First-principles data

According to HSE06, a pair made of Cl incorporated on the S sublattice and a S vacancy defect (ClS–VS) in cubic SZn (remark: the host may rearrange around Cl_S–v_S(0)) has a transition level above valence band (+1/0) of 2.57 eV and a transition level below conduction band (+1/0) of 0.81 eV. According to HSE06, interstitial F in CaSnF6 in Fm-3m has a transition level above valence band (+1/0) of 0.74 eV, a transition level below conduction band (+1/0) of 7.36 eV, a transition level above valence band (0/-1) of 2.91 eV and a transition level below conduction band (0/-1) of 5.19 eV. According to r2SCAN with HSE06 band edges, Si incorporated on the Al sublattice (SiAl) in Al2MgO6Ti in #146 (3a (0, 0, 0.21)) has a transition level above valence band (+1/0) of 4.39 eV and a transition level below conduction band (+1/0) of 0.85 eV. At the HSE06 level, an O vacancy defect (VO) in Ruddlesden–Popper Ba3O7Zr2 (site 2b, x/a = 0, y/b = 0, z/c = 0.5) (remark: further charges may be stable) shows a transition level above valence band (+2/+1) of 3.47 eV, a transition level below conduction band (+2/+1) of 1.22 eV, a transition level above valence band (+1/0) of 4.36 eV and a transition level below conduction band (+1/0) of 0.33 eV. At the HSE06 level, Pb on Zn's site in ZnInGaO4 in R3m (remark: further charges may be stable) shows a transition level above valence band (+2/+1) of 1.99 eV, a transition level below conduction band (+2/+1) of 1.04 eV, a transition level above valence band (+1/0) of 2.21 eV and a transition level below conduction band (+1/0) of 0.82 eV. At the HSE06 level, a Te vacancy defect (VTe) in F2Sr2Te in #139 (remark: further charges may be stable) shows a transition level above valence band (+2/+1) of 1.60 eV, a transition level below conduction band (+2/+1) of 1.52 eV, a transition level above valence band (+1/0) of 2.24 eV and a transition level below conduction band (+1/0) of 0.88 eV. According to r2SCAN, Ti incorporated on the Mg site (TiMg) in a-Ca10Mg10Si20O60 (at.%) (mean of the individual site values) (remark: the same calculation in HSE06 failed its lab check; a learned potential made the glass) has a transition level above valence band (+2/+1) of 2.07 eV, a transition level above valence band (+1/0) of 3.61 eV and a transition level above valence band (0/-1) of 4.24 eV. At the r2SCAN with HSE06 band edges level, Sn on Bi's site in YBiO3 in Pnma shows a transition level above valence band (+1/-1) of 2.00 eV and a transition level below conduction band (+1/-1) of 1.94 eV.